[r2SCAN+rVV10] C13H12MnN8 [P-1]: field gradient Vzz (Mn) = -2.10 ×10²¹ V/m², field gradient's asymmetry (Mn) = 0.80, quadrupole coupling size (Mn) = 16.8 MHz, highest NQR line (Mn) = 4.58 MHz
[r2SCAN+rVV10] SrZn [R-3m]: nearest neighbours (Zn–Zn) = 2.59 Å, nearest neighbours (Sr–Zn) = 3.29 Å
[DFT-r2SCAN] ScIn3/AlGaSb2 (110) contact: interface energy = 0.23 J/m²
[r2SCAN+rVV10] 413 MAX phase AlTi4N3 (0001) on cubic GeTe (100): shortest distance across = 2.64 Å, interface dipole = 0.181 eV
[MACE-MPA-0 (machine-learned potential)] Ca2Pd3Zn [R-3m]: lowest optical phonon at the zone centre (negative if imaginary) = 68.37 cm⁻¹
[WC] BaLa2SnO6 [R-3] (remark: without LO-TO splitting): highest zone-center phonon = 588 cm⁻¹
[HSE06 with spin-orbit coupling where it matters, averaged at 300 K, over all directions] Tl2Cu2SnTe4 [Fmm2]: mean hole mass in HSE06 = 0.45 mₑ
[DFT-r2SCAN] Na4Li5(BO3)3 [C2/c], at 300 K: median free path (heat carriers) = 7.6 nm, median speed (heat carriers) = 3.2 km/s, median lifetime (heat carriers) = 2.3 ps
[DFT-r2SCAN] Sr2Pd4Zn3In [P-4m2]: states at the Fermi level = 0.38 per eV per atom
[DFT-r2SCAN] Y2MgIr4Ga3 [P-4m2]: absorption of a small sphere in water (400 to 700 nm) = 13 μm²/μm³, absorption of a small sphere in water (700 to 1350 nm) = 5.3 μm²/μm³
[DFT-r2SCAN] Cu4SnGeS6 [Cm], +1% biaxial strain in the (100) plane: lowest optical phonon at the zone centre (negative if imaginary) = 61.04 cm⁻¹
[DFT-r2SCAN] Ca3Zn2P4 [C2/m]: elastic constant (C11) = 133 GPa, elastic constant (C12) = 28.4 GPa, elastic constant (C13) = 31.1 GPa, elastic constant (C22) = 129 GPa, elastic constant (C23) = 43.9 GPa, elastic constant (C33) = 122 GPa
[DFT-r2SCAN] spinel magnesium orthogermanate, at 300 K: median free path (heat carriers) = 120 nm, median speed (heat carriers) = 4.7 km/s, median lifetime (heat carriers) = 21 ps
[DFT-r2SCAN] Ti8MnCu3 [P4/mmm]: mean Bader charge (Mn) = -0.87 e, mean Bader charge (Cu) = -1.19 e
[HSEsol] SrH4O2BrCl [Cm]: electron effective mass = 0.45 electron masses
[HISS] C7H4Cl2O [P2_1], +1.5% biaxial strain in the (001) plane: computed band gap = 4.24 eV